First-principles data

- lanthanum boride (LaB₄) [No. 127]: r²SCAN+rVV10 unit cell volume (20 atoms) 223.4 Å³, volume per atom 11.17 Å³
- SiC [No. 8]: PET-OMAD-S (machine-learned potential) unit cell volume (12 atoms) 125.7 Å³, volume per atom 10.47 Å³
- PdCu2Li2 [R-3m]: LDA unit cell volume (hexagonal axes) 175.1 Å³, number of formula units Z 3, volume per atom 11.67 Å³
- ThOTe [P4/nmm]: r²SCAN+rVV10 unit cell volume 130.3 Å³, number of formula units Z 2, volume per atom 21.71 Å³
- δ-HfN: PBE unit cell volume (Z = 4) 93.51 Å³
- Zn2SnGeAs4 [I-4]: r2SCAN unit cell volume (16 atoms) 382.4 Å³
- scandium gallium oxide (ScGaO₃) [No. 194]: r2SCAN unit cell volume 109.9 Å³, number of atoms in the cell 10
- InAlAsSb [R3m]: PBE unit cell volume (hexagonal axes, 12 atoms) 358.1 Å³
- intermetallic YPd₃Ag₂ [No. 65]: r2SCAN unit cell volume (Z = 2) 207.6 Å³
- Li2Y2FeS5 [P3m1]: r2SCAN unit cell volume (10 atoms) 203.1 Å³, volume per atom 20.31 Å³
- H2O [I41/amd]: r²SCAN+rVV10 unit cell volume (24 atoms) 146.2 Å³, volume per atom 6.090 Å³
- B4 MgSe: r2SCAN unit cell volume 104.8 Å³, number of atoms in the cell 4